DFT results

Formula	Symmetry	Method	Work of adhesion to Ru(0001) by r2SCAN [J/m²]	Energy of the interface with Ru(0001) by r2SCAN [J/m²]	Wetting ratio with Ru(0001) by r2SCAN
ZrNb7	R-3m	r²SCAN	4.74	0.13	0.843